Simulation summary

| compound | symmetry | system | functional | remark | result |
|---|---|---|---|---|---|
| Rb$_{2}$Ca$_{2}$H$_{4}$ClF | #139 | - | rVV10 | without LO-TO splitting | top zone-centre optical mode 1246 1/cm |
| Ca$_{3}$WO$_{6}$ | #148 | Ca vacancy, in the growth that favours it most | r²SCAN with HSE06 band edges | - | formation energy (charge +3, Fermi level at VBM) 0.70 eV; formation energy (charge +1, Fermi level at VBM) 2.31 eV; formation energy (charge -1, Fermi level at VBM) 4.93 eV; formation energy (charge -2, Fermi level at VBM) 6.87 eV |
| Ag$_{2}$GeBr$_{4}$ | #43 | - | r²SCAN+rVV10 | - | ΔH$_{f}$ -0.46 eV per atom |
| Gd$_{3}$ScO$_{6}$ | #148 | - | DFT-r2SCAN | - | average on-site harmonic force constant for gadolinium 246 N/m; average on-site harmonic force constant for scandium 240 N/m; average on-site harmonic force constant for oxygen 159 N/m |
| MnVI4 | P2/m | - | r²SCAN+U+rVV10 | - | E$_{hull}$ 0.0 meV atom⁻¹; theoretical density 5.11 g/cm³; formation energy E$_{f}$ calculated with spin–orbit coupling (SOC) -0.793 eV per atom |
| Cs$_{3}$Au | #12 | - | optB86b-vdW | - | ΔH$_{f}$ -0.17 eV per atom |
| CsFe(SO$_{4}$)$_{2}$ | #147 | - | r²SCAN + spin-orbit coupling | - | anisotropy constant K 0.051 MJ/m³; magneto-crystalline anisotropy energy E$_{MCA}$ 0.058 meV per magnetic atom |
| MAX-phase V$_{2}$GaC | - | - | AM05 | - | density of states within about 0.4 eV of the Fermi energy 0.576 states/eV per atom |
| RbLuO$_{2}$ | #166 | - | GW (G₀W₀@r²SCAN) | - | theoretical min. direct gap 5.86 eV; renormalisation factor Z at the valence-band maximum 0.77; Z$_{CBM}$ 0.85; bandgap calculated with spin–orbit coupling (SOC) 5.62 eV; theoretical direct gap E$_{g}$,dir with spin-orbit coupling included 5.67 eV |
| Ni(IO$_{3}$)$_{2}$·4H$_{2}$O | #14 | - | r²SCAN+rVV10 | - | modulus of rigidity (G) 16.6 GPa; elastic modulus 41.4 GPa; negative ratio of transverse to axial strain 0.25; theoretical density 3.73 g/cm³; bulk modulus −V(∂P/∂V) 25.6 GPa; universal elastic anisotropy index 1.1 |
| PtCu5Zn6 | Immm | - | DFT-r2SCAN | - | resistivity × MFP, worst axis 11.4 ×10⁻¹⁶ Ω m² |
| Y10In3Bi3 | P-62m | - | DFT-r2SCAN | - | saturation magnetisation μ_0M_s 0.031 T; spin polarization at E$_{F}$ -9 % |
| Ba8PtGa2 | C2/m | - | r²SCAN+rVV10 | - | bandgap calculated with spin–orbit coupling (SOC) 0.00 eV |
| Sr$_{3}$PtN$_{2}$S$_{2}$ | #6 | - | DFT-r2SCAN | - | net magnetic moment μ 0.00 μB/atom |
| amorphous Si46N34C20 at 2.736 g/cm³ | - | - | r²SCAN+rVV10 | a learned potential made the glass; the glass is under strong stress | pressure -10.9 GPa |
| Zr$_{2}$CrFe$_{3}$ | #38 | - | DFT-r2SCAN | - | ΔH$_{f}$ -0.09 eV per atom |
| Mg$_{5}$Cu | #123 | - | DFT-r2SCAN | - | ΔH$_{f}$ -0.01 eV per atom |
| Pm-3m ErMg(110) on Pm-3m YMg(110) | - | - | r²SCAN+rVV10 | - | interface separation energy 2.29 J/m²; closest atomic contact across the interface 3.27 angstrom; Φ(ErMg) − Φ(YMg) 0.0307 eV |
| inverse spinel NiAl$_{2}$O$_{4}$(1 0 0) surface | #91 | terminated by half a layer of Ni$_{2}$O$_{4}$, with NiAl$_{3}$O$_{4}$ beneath | r²SCAN+U | - | surface formation energy 2.08 J/m² |
| YPuO$_{5}$ | #15 | - | DFT-r2SCAN | - | unsigned on-site spin magnetic moment (Pu, w/ SOC) 0.95 μB |
| ZrSnO4 | Cmmm | at 2 GPa | HISS | - | lowest zone-centre optic mode frequency (negative when imaginary) 130.6 1/cm |
| Ti$_{2}$Pt$_{2}$GeSi | #6 | - | DFT-r2SCAN | - | E$_{hull}$ 5 meV atom⁻¹; E$_{coh}$ 5.90 eV per atom; theoretical density 9.45 g/cm³; formation energy E$_{f}$ calculated with spin–orbit coupling (SOC) -1.017 eV per atom |
| La$_{6}$SiN$_{4}$ | #63 | - | DFT-r2SCAN | - | EFG tensor eigenvalue V$_{zz}$ for Si 1.70 ×10²¹ V/m²; η$_{Q}$(Si) 0.58 |
| CaNi$_{6}$As$_{4}$ | #187 | - | DFT-r2SCAN | - | compression modulus 147 GPa |
| ZrTaCN | #160 | - | DFT-r2SCAN | - | density of states at the Fermi level with spin-orbit coupling 0.29 per eV per atom; cohesive energy E$_{c}$ including the spin-orbit interaction 7.61 eV per atom |
| WFeB | Pnma | - | DFT-r2SCAN | - | modulus of rigidity (G) 177 GPa; elastic modulus 440 GPa |
| Sr3CaO4 | Pm-3m | - | HSE06+BSE | - | refractive index at 589 nm including excitonic effects 1.980 |
| KTlZrF$_{6}$ | #163 | - | DFT-r2SCAN | - | effective mass of holes in the a–b plane 2.0 m_0; effective hole mass along the crystallographic c axis 1.6 m_0 |
| LuVO3 | Pnma | - | PBEsol+DMFT at 600 K | - | smaller of the magnetic-ion shares of the valence and conduction band edge states in DMFT, taken as 0 when no gap exists or a wide band sets it 84 % |
| VMoC | #14 | - | DFT-r2SCAN | - | theoretical density 7.60 g/cm³; decomposition energy (negative if stable) 48 meV atom⁻¹; E$_{coh}$ 6.35 eV per atom; density of states at the Fermi level 0.49 per eV per atom |
| GaAl$_{3}$PAs$_{3}$ | #156 | - | B3PW91 | - | theoretical lowest direct band-gap energy E$_{dir}$ 2.508 eV |
| YInSn$_{2}$ | #139 | - | DFT-r2SCAN | - | bandwidth of hyperbolic dispersion 0.00 eV; mean imaginary part of the interband dielectric function from 800 to 2500 nm 51 |